Within HSE06, tetragonal Ca2La4Hf2ON (I4/mmm, tetragonal) is found to have a density of states within about 0.2 eV of the Fermi level of 0.876 states/eV per atom. the BP(110)–In(101) interface was studied in r²SCAN+rVV10 (remark: this method failed its lab check), where its work of separation equals 1.35 J/m², its work of adhesion (at most twice the metal's surface energy) equals 1.03 J/m² and its contact angle equals 0 degrees. Within r²SCAN+rVV10, a (10-11)-oriented surface of hexagonal VNi6Ge6 (P6/mmm, hexagonal) (11.3-Å-thick slab) is found to have a net moment of 0.30 μB/atom. Within r2SCAN, orthorhombic Ti2Co3Ni3 (Pmmm, orthorhombic) is found to have a states at the Fermi level per eV per atom of its element (Ti 3d) of 0.15, a states at the Fermi level per eV per atom of its element (Co 3d) of 0.48 and a states at the Fermi level per eV per atom of its element (Ni 3d) of 0.16. tetragonal lead(IV) sulfide (I4/mcm, tetragonal) was studied in r2SCAN, where its mean phonon frequency (Pb) equals 52 cm-1 and its mean phonon frequency (S) equals 204 cm-1. Within r2SCAN, monoclinic MnFe3Te4 (Cm, monoclinic) is found to have a mean phonon frequency of 134 cm-1, a Debye temperature of the mean phonon frequency of 257 K, a widest phonon gap of 30 cm-1, a zero point energy of 24.9 meV/atom and an isochoric specific heat at 298 K of 0.261 J/(g K). Within r²SCAN with HSE06 band edges, Cd-site Li in wurtz-stannite AgCd2GaS4 is found to have a unpaired electrons (charge 0) of 1 and a unpaired electrons (charge -1) of 0.00. orthorhombic Sc2AlN3 (Immm, orthorhombic) was studied in evGW@r²SCAN, where its calculated smallest direct gap equals 3.253 eV.